Computed values

Formula & Symmetry & Method & Result \\
\hline
Sc$_4$Ru$_2$ZnGa & R$\bar{3}$m, No. 166 & DFT (PBEsol) & volume of the unit cell (hexagonal axes, Z = 3) 404.6 Å³; volume per atom 16.86 Å³ \\
CrGeWO$_6$ & P4$_2$nm, No. 102 & r2SCAN+U & unit cell volume 183.2 Å³; number of atoms in the cell 18 \\
Fe$_2$Pd$_8$Pt & C2/m, No. 12 & EAM (force field) & cell volume V (22 atoms) 311.7 Å³ \\
BaLaAl4 & P6/mmm & PET-OMAD-S (machine-learned potential) & unit-cell volume 157.3 Å³; number of formula units Z 1 \\
beryllium telluride & F$\bar{4}$3m, No. 216 & HSE06 hybrid DFT & cell volume V (Z = 4) 178.9 Å³; volume per atom 22.36 Å³ \\
elpasolite CLYC & Fm$\bar{3}$m, No. 225 & DFT-LDA & unit cell volume (Z = 4) 1039 Å³; volume per atom 25.97 Å³ \\
InGa$_2$AlAsSb$_3$ & Cm, No. 8 & HSE06 hybrid DFT & volume of the unit cell 461.4 Å³; number of formula units Z 2 \\
Ga$_2$Al$_3$As$_2$Sb$_3$ & R3m, No. 160 & DFT (PBEsol) & unit cell volume (hexagonal axes, 30 atoms) 793.8 Å³ \\
SrCaNb$_2$O$_6$ & Imm2, No. 44 & r2SCAN meta-GGA & volume of the unit cell 255.0 Å³; number of formula units Z 2 \\
Ti$_2$TaAlC$_2$ & P3m1, No. 156 & MACE-MPA-0 (machine-learned potential) & unit cell volume 154.4 Å³; number of atoms in the cell 12 \\
VNbCN & P3m1, No. 156 & DFT (PBEsol) & unit cell volume 39.44 Å³; number of atoms in the cell 4; volume per atom 9.861 Å³ \\
Sc$_3$NiGe$_3$ & C2/m, No. 12 & r2SCAN meta-GGA & cell volume 491.7 Å³; number of formula units Z 4 \\